Computed values

CdHg2Zn2Te5 in Cm, neutral Te vacancy (site 4 of 5), 30-atom cell by LDA => calculated widest gap near the Fermi level 0.248 eV, calculated gap between filled and empty levels 0.248 eV
ordered AlP<sub>0.5</sub>As<sub>0.5</sub> in R3, C on the P site (C<sub>P</sub>) (site 1 of 2), 1 in 8 by HSE06 => calculated widest gap near the Fermi level 1.242 eV, calculated gap between filled and empty levels 0.000 eV
orthorhombic Ta<sub>3</sub>N<sub>5</sub>, vanadium on the Ta site (site 2 of 2), 1 in 18 by HSE06 => calculated widest gap near the Fermi level 2.146 eV, calculated gap between filled and empty levels 2.146 eV
double perovskite Ca<sub>2</sub>CoTeO<sub>6</sub> by r2SCAN+rVV10 => calculated widest gap near the Fermi level 1.294 eV, calculated gap between filled and empty levels 1.294 eV
ordered Sn<sub>0.25</sub>Ge<sub>0.625</sub>Si<sub>0.125</sub> in Pmm2 by HSE06 => calculated widest gap near the Fermi level 0.242 eV, calculated gap between filled and empty levels 0.242 eV
CdZn<sub>2</sub>SSe<sub>2</sub> in I-4m2, neutral Zn-on-Cd antisite (Zn<sub>Cd</sub>), 30-atom cell by r2SCAN50 => calculated widest gap near the Fermi level 4.692 eV, calculated gap between filled and empty levels 4.692 eV
ordered Cd<sub>0.5</sub>Hg<sub>0.25</sub>Zn<sub>0.25</sub>Te in Pmm2 by LDA => calculated widest gap near the Fermi level 0.211 eV
Ga7P2As5 in Cm by r2SCAN+rVV10 => calculated widest gap near the Fermi level 1.374 eV, calculated gap between filled and empty levels 1.374 eV